First-principles data

formula  symmetry  theory  bare Drude plasma energy [eV]  minimum principal-axis bare plasma energy ħω_p,min [eV]  lowest-energy plasmon [eV]  localised surface plasmon Q factor (−ε1/ε2) for 633 nm light  αs (opaque sample) [%]  fraction of daylight transmitted by a 10-nm-thick film [%]
Ca3Pd7Cu2  R-3m  r²SCAN  3.49  2.86  8.44  0.41  39  27
ScAgGa6  Cmmm  r²SCAN  6.31  5.57  13.55  0.74  23  12
Mg2Zr3Au3  P6_3/mcm  r²SCAN  2.17  1.73  12.47  0.33  40  22
Cu6AuSi  P-6m2  r²SCAN  5.99  5.38  11.87  1.2  26  29